With DFT (r2SCAN), we obtain for monoclinic Ba3Mg7In2 (P2/m) a CIELAB lightness L* of 81, a redness (a*) of -1, a CIE 1976 b* coordinate of 4 and a CIELAB chroma C* of 4.
With DFT (r2SCAN), we obtain for Cr5Fe (Cmmm) a CIELAB lightness L* of 80, a redness (a*) of 0.00, a CIE 1976 b* coordinate of 1 and a CIELAB chroma C* of 1.
With DFT (r2SCAN), we obtain for Ca2Pd6P (R-3m) a CIELAB lightness L* of 72, a redness (a*) of -1, a CIE 1976 b* coordinate of 0.00 and a CIELAB chroma C* of 1.
With r2SCAN+rVV10, we obtain for rhombohedral Ca3Y3MgTe8 (R-3m) a CIELAB lightness L* of 56, a redness (a*) of 1, a CIE 1976 b* coordinate of -11 and a CIELAB chroma C* of 11.
Calculations on trigonal Ca3Ni2Cu2Sb4 (P-3m1) with DFT (r2SCAN) yield a CIELAB lightness L* of 66, a redness (a*) of -5, a CIE 1976 b* coordinate of -8 and a CIELAB chroma C* of 9.
With DFT (r2SCAN), we obtain for rhombohedral Ca3Ni6RuB2 (R-3m) a CIELAB lightness L* of 78, a redness (a*) of 4, a CIE 1976 b* coordinate of 4 and a CIELAB chroma C* of 6.
Calculations on orthorhombic La2Ru (Pnma) with DFT (r2SCAN) yield a CIELAB lightness L* of 77, a redness (a*) of -1, a CIE 1976 b* coordinate of -4 and a CIELAB chroma C* of 4.
With DFT (r2SCAN), we obtain for hexagonal Y2Cu3Al (P63/mmc) a CIELAB lightness L* of 81, a redness (a*) of 2, a CIE 1976 b* coordinate of -1 and a CIELAB chroma C* of 2.
With DFT (r2SCAN), we obtain for tetragonal Ca2PtAu3Al4 (P-4m2) a CIELAB lightness L* of 85, a redness (a*) of 2, a CIE 1976 b* coordinate of 1 and a CIELAB chroma C* of 2.
Calculations on tetragonal Sc4IrPd3 (P4/mmm) with DFT (r2SCAN) yield a CIELAB lightness L* of 72, a redness (a*) of 2, a CIE 1976 b* coordinate of 21 and a CIELAB chroma C* of 21.
With r2SCAN+rVV10, we obtain for rhombohedral ordered SnTe0.5S0.5 (R-3m) a CIELAB lightness L* of 86, a redness (a*) of 1, a CIE 1976 b* coordinate of 2 and a CIELAB chroma C* of 2.
Calculations on orthorhombic NbWIr2 (Pmmm) with DFT (r2SCAN) yield a CIELAB lightness L* of 80, a redness (a*) of -4, a CIE 1976 b* coordinate of -1 and a CIELAB chroma C* of 4.
Calculations on cubic TiFeCuSn (F-43m) with DFT (r2SCAN) yield a CIELAB lightness L* of 73, a redness (a*) of -1, a CIE 1976 b* coordinate of -2 and a CIELAB chroma C* of 2.
With DFT (r2SCAN), we obtain for tetragonal NdRh2P2 (P4/nmm) a CIELAB lightness L* of 74, a redness (a*) of 3, a CIE 1976 b* coordinate of 4 and a CIELAB chroma C* of 5.
Calculations on La2Rh4PtB4 (Fmmm) with DFT (r2SCAN) yield a CIELAB lightness L* of 75, a redness (a*) of 2, a CIE 1976 b* coordinate of 8 and a CIELAB chroma C* of 8.
With DFT (r2SCAN), we obtain for SrPdPtGe2 (P4/nmm) a CIELAB lightness L* of 84, a redness (a*) of 0.00, a CIE 1976 b* coordinate of 16 and a CIELAB chroma C* of 16.
With DFT (r2SCAN), we obtain for RuRh4Pt5 (P4/mmm) a CIELAB lightness L* of 90, a redness (a*) of 1, a CIE 1976 b* coordinate of 2 and a CIELAB chroma C* of 2.
With DFT (r2SCAN), we obtain for Ni5SbAs (P4/mmm) a CIELAB lightness L* of 78, a redness (a*) of -1, a CIE 1976 b* coordinate of 10 and a CIELAB chroma C* of 10.
Calculations on tetragonal LaIrSn3 (I4mm) with DFT (r2SCAN) yield a CIELAB lightness L* of 78, a redness (a*) of 1, a CIE 1976 b* coordinate of 0.00 and a CIELAB chroma C* of 1.
With DFT (r2SCAN), we obtain for YV2Ru2 (I4/mmm) a CIELAB lightness L* of 76, a redness (a*) of 1, a CIE 1976 b* coordinate of -3 and a CIELAB chroma C* of 4.
Calculations on orthorhombic Ca2Pt5Be4 (Fmmm) with DFT (r2SCAN) yield a CIELAB lightness L* of 84, a redness (a*) of -1, a CIE 1976 b* coordinate of 5 and a CIELAB chroma C* of 5.
With DFT (r2SCAN), we obtain for rhombohedral Sr2Mg2Al15 (R-3m) a CIELAB lightness L* of 91, a redness (a*) of 0.00, a CIE 1976 b* coordinate of -1 and a CIELAB chroma C* of 1.
With DFT (r2SCAN), we obtain for orthorhombic Y3CuS (Pnma) a CIELAB lightness L* of 73, a redness (a*) of 0.00, a CIE 1976 b* coordinate of 14 and a CIELAB chroma C* of 14.
With DFT (r2SCAN), we obtain for Hf4Zr5 (I4/mmm) a CIELAB lightness L* of 78, a redness (a*) of 2, a CIE 1976 b* coordinate of 4 and a CIELAB chroma C* of 4.
With DFT (r2SCAN), we obtain for Pd2InGa (P63/mmc) a CIELAB lightness L* of 80, a redness (a*) of -1, a CIE 1976 b* coordinate of 1 and a CIELAB chroma C* of 1.
With DFT (r2SCAN), we obtain for Sc5RuIr4 (P4/mmm) a CIELAB lightness L* of 76, a redness (a*) of 6, a CIE 1976 b* coordinate of 19 and a CIELAB chroma C* of 21.
With DFT (r2SCAN), we obtain for monoclinic Pt8Ge2B (C2/m) a CIELAB lightness L* of 78, a redness (a*) of 2, a CIE 1976 b* coordinate of 3 and a CIELAB chroma C* of 4.
Calculations on tetragonal MoRuZn (I4mm) with DFT (r2SCAN) yield a CIELAB lightness L* of 78, a redness (a*) of 2, a CIE 1976 b* coordinate of -4 and a CIELAB chroma C* of 5.
With DFT (r2SCAN), we obtain for cubic La4AuIn12 (Im-3m) a CIELAB lightness L* of 86, a redness (a*) of 0.00, a CIE 1976 b* coordinate of 5 and a CIELAB chroma C* of 5.
With DFT (r2SCAN), we obtain for tetragonal Ca2Cu3ZnGe4 (P-4m2) a CIELAB lightness L* of 72, a redness (a*) of 10, a CIE 1976 b* coordinate of 4 and a CIELAB chroma C* of 11.
Calculations on rhombohedral SrPd2In (R-3m) with DFT (r2SCAN) yield a CIELAB lightness L* of 77, a redness (a*) of -4, a CIE 1976 b* coordinate of 5 and a CIELAB chroma C* of 6.
Calculations on cubic AgTe2 (Pa-3) with r2SCAN+rVV10 yield a CIELAB lightness L* of 71, a redness (a*) of -7, a CIE 1976 b* coordinate of 8 and a CIELAB chroma C* of 11.